First-principles data

[r2SCAN] ScZn₂GaAl (No. 44), in the LaZn₂GaAl lattice: lowest zone-centre optic mode frequency (negative when imaginary) = 48.06 cm-1
[r2SCAN] Zr₂AuGa (No. 123): Zr atomic magnetic moment μ(Zr) = 0.14 μB
[r2SCAN] YLu₂NbO₇ (No. 63), in the LaLu₂NbO₇ lattice: hole effective mass m_h* harmonically averaged over directions = 1.912 m_0
[r²SCAN+rVV10] F-43m ZnSe(110) on F-43m GaP(110): ΔE_v (ZnSe relative to GaP) = -0.37 eV
[PBEsol] Ca₆As₃P (No. 8): hole effective mass m_h* harmonically averaged over directions = 0.356 m_0
[r²SCAN+rVV10] Ca₄BiTe₂I (No. 139): E_above_hull = 16 meV atom⁻¹, E_coh = 3.87 eV per atom, mass density = 4.74 g/cc, ΔH_f (incl. SOC) = -1.623 eV per atom
[r2SCAN] CoRh₆Ag (No. 123) (remark: not the ground state): theoretical bandgap = 0.0 eV
[MS1] InAl4AsPSb3 (P1), P1 order with 80% unlike pairs: average electron effective mass = 0.31 m_0
[PBEsol] spinel CdIn₂O₄, (110) in-plane biaxial strain of +2%: theoretical bandgap = 0.8 eV
[LDA] Y₃Ag₄Al₂ (No. 12): enthalpy of formation = -0.4 eV per atom
[r²SCAN+rVV10] Ge₃TeSe₂ (No. 156): B_0 = 40 GPa
[r²SCAN+rVV10] Pnma Pt3Ge2(001) on Pnnm FeP2(010) (remark: this method failed a lab check: work of separation): interface separation energy = 1.83 J/m2
[r²SCAN+rVV10 with HSE06 band edges] BiInTe₂ (No. 160), v_{In}, in the growth environment that most promotes this defect (remark: The perfect crystal gains by a distortion that a defect or a carrier set off in another calculation, so it is probably unstable at 0 K, and these numbers are for the undistorted form; Its formation energy is below zero at every Fermi level, so either the crystal takes up this defect in bulk, or a competing phase that would limit it isn't listed): energy of defect formation with the Fermi level at the gap centre = -0.63 eV
[PBEsol] K₂AuH₅ (No. 107): elastic tensor component C13 = 10.39 GPa, elastic tensor component C33 = 24.83 GPa, elastic tensor component C44 = 8.76 GPa, VRH Poisson's ratio = 0.271, longitudinal acoustic velocity (polycrystalline average) = 2.729 km/s, transverse acoustic velocity v_T in polycrystalline form = 1.530 km/s
[r2SCAN] EuClF (No. 129): average electron effective mass = 0.66 m_0
[LDA] NiAuSn (I4/mmm): theoretical bandgap = 0.0 eV